Computed values

K2Hg(CN)4 (Fd-3m) / PBE+D3 / conventional cell volume: 2115 Å³ / number of formula units Z: 8 / volume per atom: 24.03 Å³
CuNiBaGe₂ (I4̄m2, No. 119) / r2SCAN meta-GGA / cell volume (10 atoms): 205.6 Å³
MgHg2Zn3Te6 (P3m1) / optB88-vdW / volume of the unit cell: 389.4 Å³ / number of formula units Z: 1 / volume per atom: 32.45 Å³
VTi₃C₂As₂ (P3m1, No. 156) / r2SCAN meta-GGA / volume of the unit cell: 102.8 Å³ / number of formula units Z: 1 / volume per atom: 12.85 Å³
BiI₃O₉ (R3̄, No. 148) / r²SCAN+rVV10 / unit cell volume (hexagonal axes): 1244 Å³ / number of formula units Z: 6
wurtzite magnesium telluride (P6₃mc, No. 186) / DFT-LDA / volume of the conventional unit cell: 131.8 Å³ / number of formula units Z: 2
lithium peroxide (P4₂/mnm, No. 136) / AM05 / conventional cell volume (8 atoms): 80.19 Å³ / volume per atom: 10.02 Å³
AlZnIr₂ (P4/mmm, No. 123) / r2SCAN meta-GGA / unit cell volume (4 atoms): 53.76 Å³
PdCd (P4/mmm) / AM05 / unit cell volume: 33.11 Å³ / number of formula units Z: 1 / volume per atom: 16.55 Å³
In₈Cu₂AuAg (P422, No. 89) / DFT (PBEsol) / cell volume: 245.5 Å³ / number of formula units Z: 1 / volume per atom: 20.46 Å³
FeB-type titanium monosilicide (Pnma, No. 62) / DFT (PBEsol) / unit cell volume: 116.0 Å³ / number of atoms in the cell: 8
Mn₃LiS₆ (C2/m, No. 12) / r2SCAN meta-GGA / cell volume (Z = 2): 376.4 Å³
tantalum oxyphosphate (Imm2, No. 44) / HSE06 hybrid DFT / conventional cell volume: 164.9 Å³ / number of atoms in the cell: 14
cubic perovskite rubidium lead trichloride / r²SCAN+rVV10 / cell volume V (5 atoms): 176.8 Å³
MgPt5Al4 (P4/mmm) / SevenNet-0 (machine-learned potential) / cell volume V (10 atoms): 151.0 Å³
Zn₂MgS₃ (Cmc2₁, No. 36) / r2SCAN meta-GGA / volume of the unit cell (24 atoms): 493.4 Å³ / volume per atom: 20.56 Å³